Calculated properties

compound & space group & functional & result \\
\hline
MgCdSeS & Pmm2 & r²SCAN+D4 & volume of the unit cell 161.7 Å³; number of formula units Z 2 \\
Ba2HfTaO6 & P4/mmm & MS-PBEl & cell volume V 142.5 Å³; number of atoms in the cell 10 \\